r²SCAN gives Tl3AsSe3 (R3m) a conventional cell volume (hexagonal axes, Z = 3) of 631.5 Å³. r²SCAN gives GeTl2S4 (C2/m) a cell volume V of 329.4 Å³, a number of formula units Z of 2 and a volume per atom of 23.53 Å³. SCAN predicts that Sn3Si3Ge2 (Cm) has a cell volume of 415.4 Å³ and a number of formula units Z of 2. r2SCAN+rVV10 gives Ta5S2 (I4/mmm) a unit cell volume (Z = 2) of 237.7 Å³. r²SCAN gives CaTi2S4 (P-1) a volume of the conventional unit cell of 284.5 Å³ and a number of atoms in the cell of 14. r2SCAN+rVV10 gives Ge (P2/m) a unit cell volume of 1047 Å³ and a number of atoms in the cell of 46. r²SCAN predicts that Ca3SeTe2 (P-3m1) has a conventional cell volume of 181.5 Å³ and a number of formula units Z of 1. rev-vdW-DF2 gives CdP4 (P21/c) a volume of the unit cell (10 atoms) of 206.3 Å³. r²SCAN predicts that AuCuInGaTe4 (I-4) has a volume of the unit cell of 482.4 Å³, a number of atoms in the cell of 16 and a volume per atom of 30.15 Å³. r²SCAN predicts that CaScIn (P63/mmc) has a unit cell volume of 159.4 Å³ and a number of formula units Z of 2. rev-vdW-DF2 gives SnTi2Se6 (R-3) a cell volume V (hexagonal axes, Z = 3) of 642.3 Å³. DFT-LDA predicts that K2S (Fm-3m) has a volume of the conventional unit cell (Z = 4) of 371.3 Å³.